DFT results

G0W0@r2SCAN, with spin-orbit coupling where it matters, averaged at 300 K, over all directions run on Cd₃TeSe₂ (P3m1), start: r²SCAN, carriers: electrons finished: mean G₀W₀ electron effective mass = 0.113 m0